First-principles data

| crystal | symmetry | theory | remark | result |
|---|---|---|---|---|
| L21 DyCu2In | - | r²SCAN | - | hull distance 30 meV atom⁻¹; total density of states (TDOS) at EF 0.32 per eV per atom; Sommerfeld constant without mass enhancement 3.04 mJ/(mol K²); theoretical density 9.47 g/cm3 |
| InBiS2 | R3m, #160 | GGA-PBEsol | - | lowest Γ-point phonon frequency excluding acoustic modes (imaginary reported as negative) 48.25 cm^-1; directionally averaged linear coefficient of thermal expansion (CTE) at 300 K 13.20 10⁻⁶/K; Gruneisen gamma at 300 K 0.886; heat capacity at constant pressure (300 K) 97.48 J/(mol K); entropy at 298.15 K 177.08 J/(mol K) |
| Ni-substituted Ag3In (5 of 15 Ag sites) | - | r²SCAN | it fails the test of stability | volumetric change from elements to compound -8.20 %; enthalpy of formation from the elements 0.00767 eV/atom; energy above competing phases 0.11 eV/atom |
| ScCr6GaGe5 | Pm | r²SCAN | - | cohesive energy 3.80 eV per atom; total density of states (TDOS) at EF 0.30 per eV per atom; Sommerfeld constant without mass enhancement 9.2 mJ/(mol K²); theoretical density 6.60 g/cm3 |
| In3SbS2 | Pmn21, #31 | r2SCAN+rVV10 | - | S_vib at 50 K 48.6 J/(mol K); S_vib at 100 K 114.6 J/(mol K); S_vib at 200 K 204.0 J/(mol K); S_vib at 298 K 261.0 J/(mol K); S_vib at 600 K 363.6 J/(mol K); S_vib at 1000 K 439.8 J/(mol K) |
| Ag2NiMnO4 | P2/c | a learned potential, harmonic, at constant volume, without any electrons' part, on a structure that the potential relaxed and DFT didn't | - | constant-volume heat capacity CV at 298 K (MLIP, harmonic approximation) 155.2 J/(mol K) |
| NiSbTe3 | C2/m, #12 | r2SCAN+rVV10 | - | hull distance 100 meV atom⁻¹; cohesive energy 3.14 eV per atom; total density of states (TDOS) at EF 0.51 per eV per atom; Sommerfeld constant without mass enhancement 6.00 mJ/(mol K²); theoretical density 7.00 g/cm3; formation enthalpy with spin-orbit coupling -0.098 eV per atom |
| LaNiSb | P63mc, #186 | r²SCAN | - | hull distance 54 meV atom⁻¹; cohesive energy 4.68 eV per atom; total density of states (TDOS) at EF 0.33 per eV per atom; Sommerfeld constant without mass enhancement 2.34 mJ/(mol K²); theoretical density 7.42 g/cm3; formation enthalpy with spin-orbit coupling -0.969 eV per atom |